First-principles data

compound & space group & method & result \\
\hline
CeMg4NdSi4 & I4/mmm & SOGGA & conventional cell volume 400.4 Å³; number of atoms in the cell 20 \\
Co3Ni2RuSi4 & Fmm2 & r²SCAN & volume of the unit cell 956.7 Å³; number of formula units Z 8 \\
In2Te & Fmm2 & r²SCAN & unit-cell volume 393.8 Å³; number of formula units Z 4 \\
antigorite (H62Mg48O147Si34) & - & revPBE & volume of the unit cell (Z = 1) 3172 Å³ \\
Hg7Pt & Fm-3m & r²SCAN & cell volume (Z = 4) 706.4 Å³ \\
Sn4S5TeSe2 & Cm & PBE & unit-cell volume (24 atoms) 641.8 Å³ \\
AsIrLa & I4_1md & r²SCAN & cell volume V 265.7 Å³; number of formula units Z 4 \\
CoMnSi4 & P4/mmm & r²SCAN & cell volume 74.46 Å³; number of formula units Z 1; volume per atom 12.41 Å³ \\
Hg2Te3Zn & Imm2 & PET-OMat-S (machine-learned potential) & unit cell volume 411.5 Å³; number of atoms in the cell 12; volume per atom 34.29 Å³ \\
Bi3Cd2CsMg2 & P4mm & r²SCAN & conventional cell volume 272.0 Å³; number of atoms in the cell 8; volume per atom 34.00 Å³ \\
AgCdCu & I4mm & LDA & unit cell volume 91.74 Å³; number of atoms in the cell 6 \\
Mo2TaTe6 & C2/m & r²SCAN+rVV10 & conventional cell volume (Z = 2) 475.4 Å³; volume per atom 26.41 Å³ \\
tantalum & I4/mmm & r²SCAN+rVV10 & conventional cell volume 36.68 Å³; number of atoms in the cell 2 \\
HO2Y & Pmn2_1 & MACE-MPA-0 (machine-learned potential) & unit cell volume (Z = 2) 94.80 Å³ \\
AlHf4In & Cmmm & r²SCAN & unit-cell volume 251.4 Å³; number of formula units Z 2 \\
Al6TaTi4W & C2/m & AM05 & volume of the conventional unit cell (24 atoms) 375.0 Å³ \\